compound & space group & theory & result \\
\hline
Sr$_{2}$Cu$_{5}$Ge$_{3}$ & Ibam, no. 72 & r²SCAN & unit cell volume 724.0 Å³; number of atoms in the cell 40; volume per atom 18.10 Å³ \\
CrN & P-62m & optB88-vdW & unit cell volume 53.81 Å³; number of formula units Z 3; volume per atom 8.968 Å³ \\
LiSrBi & Pnma, no. 62 & r2SCAN+rVV10 & conventional cell volume 342.7 Å³; number of atoms in the cell 12 \\
Sc$_{3}$AlN$_{4}$ & Pm, no. 6 & r²SCAN & unit cell volume 100.6 Å³; number of formula units Z 1 \\
Ca$_{8}$Rh & Fm$\bar{3}$m, no. 225 & PET-OMat-S (machine-learned potential) & cell volume 1388 Å³; number of formula units Z 4 \\
ordered In$_{0.4}$Ga$_{0.4}$Al$_{0.2}$P & I$\bar{4}$m2, no. 119 & GGA-PBEsol & cell volume V 443.1 Å³; number of atoms in the cell 20 \\
Ni3Sb & Pmmn & GGA-PBE & volume of the unit cell (Z = 2) 103.9 Å³; volume per atom 12.99 Å³ \\
1T-PtSe2 & P-3m1 & vdW-DF-C09 & volume of the unit cell 62.64 Å³; number of atoms in the cell 3 \\
Zn2SnAs3 & Cc & r2SCAN+rVV10 & volume of the conventional unit cell (24 atoms) 571.0 Å³ \\
TlTaCl$_{6}$ & R$\bar{3}$, no. 148 & GGA-PBE & cell volume V (hexagonal axes, Z = 3) 813.6 Å³; volume per atom 33.90 Å³ \\
H$_{2}$V$_{2}$O$_{5}$ & C2/m, no. 12 & r²SCAN & unit cell volume 166.2 Å³; number of formula units Z 2; volume per atom 9.235 Å³ \\
BePdI$_{4}$ & Ibam, no. 72 & r²SCAN & conventional cell volume (Z = 4) 974.4 Å³ \\